SrC2-I, +0.5% biaxial strain in the (100) plane by r²SCAN => total energy per atom referenced to zero strain 0.368 meV/atom, mean in-plane normal stress in the tension-positive convention 0.682 GPa
HfZrNiS4 [Cm], -1% biaxial strain in the (001) plane by PET-OMat-S+D3(BJ) (machine-learned potential) => total energy per atom referenced to zero strain 2.028 meV/atom, mean in-plane normal stress in the tension-positive convention -1.791 GPa
ordered Ga0.25Al0.75P0.75Sb0.25 [Cm], -3% uniaxial strain along [010], other dimensions held by r²SCAN => total energy per atom referenced to zero strain 9.514 meV/atom, uniaxial stress (+ tensile, − compressive) -4.631 GPa
TlCu3Se2 [C2/m], +1.5% biaxial strain in the (001) plane by PET-MAD-S 1.6 (machine-learned potential) => total energy per atom referenced to zero strain 1.519 meV/atom, mean in-plane normal stress in the tension-positive convention 0.826 GPa
Sc3Ga2Al3P8 [Cmm2], +0.8% biaxial strain in the (001) plane by PET-MAD-S 1.6 (machine-learned potential) => total energy per atom referenced to zero strain 0.789 meV/atom, mean in-plane normal stress in the tension-positive convention 0.709 GPa
KTlS3 [Cmc2_1], +2.25% shear strain between [001] and [010] by LDA => total energy per atom referenced to zero strain 0.454 meV/atom, shear stress σs 0.270 GPa
stannite Cu2HgGeS4 [I-42m], +2% uniaxial strain along [100] by r²SCAN => total energy per atom referenced to zero strain 1.259 meV/atom, uniaxial stress (+ tensile, − compressive) 1.036 GPa
PdAu3Sn6 [P3m1], -1.6% biaxial strain in the (0001) plane by PBEsol => total energy per atom referenced to zero strain 4.893 meV/atom, mean in-plane normal stress in the tension-positive convention -1.897 GPa
ordered Ga0.5Al0.5Te0.125Se0.875 [P3m1], -2% uniaxial strain along [11-20] by rVV10 => total energy per atom referenced to zero strain 2.664 meV/atom, uniaxial stress (+ tensile, − compressive) -1.650 GPa
Ga2O3 [Pbcn], +2% uniaxial strain along [001] by PBEsol => total energy per atom referenced to zero strain 3.124 meV/atom, uniaxial stress (+ tensile, − compressive) 5.203 GPa
Li2HPS4 [P1], -1% uniaxial strain along [100] by PBEsol => total energy per atom referenced to zero strain 0.020 meV/atom, uniaxial stress (+ tensile, − compressive) -0.037 GPa
Nb2MoO8 [Cmm2], +3% biaxial strain in the (001) plane, other dimensions held by HSE06 (remark: doubtful: two programs disagree under PBEsol) => total energy per atom referenced to zero strain 38.16 meV/atom
Na2HgSiS4 [I-42m], -4.5% uniaxial strain along [110], other dimensions held by LDA => total energy per atom referenced to zero strain 12.84 meV/atom, uniaxial stress (+ tensile, − compressive) -3.811 GPa
LiH2I [P21/m], +1.5% biaxial strain in the (001) plane by r²SCAN+D3(BJ) => total energy per atom referenced to zero strain 0.399 meV/atom, mean in-plane normal stress in the tension-positive convention 0.562 GPa
NbAs [I4_1md], -2.25% uniaxial strain along [110] by PBEsol => total energy per atom referenced to zero strain 8.914 meV/atom, uniaxial stress (+ tensile, − compressive) -7.847 GPa
BiNbO4 [P-1], +0.5% biaxial strain in the (010) plane by PET-OMat-S (machine-learned potential) => total energy per atom referenced to zero strain 0.304 meV/atom, mean in-plane normal stress in the tension-positive convention 0.713 GPa